{"compound": "O4Pb2V", "space_group": "I4/mmm, no. 139", "system": "lattice parameters set to Ba2VO4 values", "method": "HSE06", "remark": "without LO-TO splitting", "highest phonon wavenumber at q = 0 (without LO–TO splitting) [cm^-1]": 604}
{"compound": "CsRb5Te3", "space_group": "Pnma, no. 62", "method": "PBEsol", "density ρ [g/cc]": 3.72}
{"compound": "amorphous In–O (40 at.% In and 60 at.% O)", "system": "nickel substituting for indium", "method": "HSE06", "remark": "this method missed its lab check; a learned potential made the glass; often inside a band", "std. dev. over sites, vertical level vs. VBM, 0 → -1 [eV]": 0.36}
{"compound": "CHfInV", "space_group": "P-3m1, no. 164", "system": "lattice parameters set to TiVInC values", "method": "r²SCAN+D3(BJ)", "DOS within ~0.2 eV of E_F [states/eV per atom]": 0.545}
{"compound": "melilite-type Ge2OS6Sr2Zn", "system": "n-type conduction", "method": "r²SCAN + spin-orbit coupling", "thermoelectric power (TEP) at 900 K with doping of 1e+18 per cubic centimetre [μV K⁻¹]": -540, "thermoelectric power (TEP) at 900 K with doping of 1e+19 per cubic centimetre [μV K⁻¹]": -346, "thermoelectric power (TEP) at 900 K with doping of 1e+20 per cubic centimetre [μV K⁻¹]": -184, "thermoelectric power (TEP) at 900 K with doping of 1e+21 per cubic centimetre [μV K⁻¹]": -70}
{"compound": "MnO24P6Sn2Ti3", "space_group": "R3, no. 146", "method": "r²SCAN+U", "electric field gradient V_zz at Mn [×10²¹ V/m²]": 1.49, "EFG asymmetry (Mn)": 0.00, "unsigned quadrupole coupling constant (QCC) of Mn [MHz]": 11.9, "highest pure quadrupole resonance frequency of manganese [MHz]": 3.57}
{"compound": "perovskite FeO3Y", "system": "T/K = 600", "method": "r²SCAN+U", "frequency ω at which the normalized cumulative κ_L reaches 50% [cm^-1]": 75, "frequency ω at which the normalized cumulative κ_L reaches 90% [cm^-1]": 289}
{"compound": "CsS2Tb", "space_group": "R-3m, no. 166", "system": "T/K = 600", "method": "r²SCAN+rVV10", "lattice heat conductivity [W/m·K]": 1.8, "κ_lat without phonon-isotope scattering [W/m·K]": 1.8, "lattice contribution to the thermal conductivity with 100 nm grains [W/m·K]": 1.4, "phonon thermal diffusivity [mm²/s]": 1.3, "isochoric heat capacity Cv [MJ/(m³ K)]": 1.42, "heat-capacity-weighted anharmonic linewidth (% of frequency)": 3.9}
{"compound": "Ta3W3Mo2", "space_group": "Immm", "system": "-2.4% uniaxial strain along [001]", "method": "HISS", "calculated E_gap [eV]": 0.00}
{"compound": "hexagonal SrCuAs(10-10) with a fcc aluminum(100) overlayer", "method": "r²SCAN+rVV10 with HSE06 band edges", "remark": "this method failed a lab check: a barrier's change between two metals on one substrate", "n-type Schottky barrier height [eV]": 0.62, "p-type Schottky barrier height [eV]": -0.10}
{"compound": "Ca2GaGe", "space_group": "Amm2", "method": "PBEsol", "ΔE_f [eV atom⁻¹]": -0.63}
{"compound": "Ba3Si2As4", "space_group": "C2/c", "system": "holes", "method": "r²SCAN + spin-orbit coupling", "remark": "The undoped crystal's own electrons and holes change the coefficient by 10 μV/K or more up to 10¹⁹ per cm³ at 900 K, and the second set's often at heavier doping and lower temperature too. Those values hang on the gap, and on giving electrons and holes the same relaxation time. r2SCAN usually makes a gap too narrow. HSE06 gives these bands a gap of 1.32 eV", "max. power factor/τ (T = 300 K) [×10¹⁰ W/(m K² s)]": 13, "max. power factor/τ (T = 600 K) [×10¹⁰ W/(m K² s)]": 20, "max. power factor/τ (T = 900 K) [×10¹⁰ W/(m K² s)]": 24}